First-principles data

According to r²SCAN+rVV10 and r²SCAN, CaF₁₂Sb₂ (C2) has an electron Frohlich coupling of 4.21, an electron polaron binding of 202 meV, an electron polaron mass of 2.3 m_e and a mean longitudinal polar phonon of 45 meV.